Q: What does r2SCAN give for VRh2Au2 in I4/mmm?
A: The magnitude of the spin contribution to the vanadium magnetic moment in the presence of SOC is 0.74 Bohr magnetons and the total ms (with SOC) is 0.75 μB per formula unit.

Task: estimate the r2SCAN result for V2Rh3Pt3 in P-6m2.
Answer: magnitude of the spin contribution to the rhodium magnetic moment in the presence of SOC 0.21 Bohr magnetons and total ms (with SOC) 0.22 μB per formula unit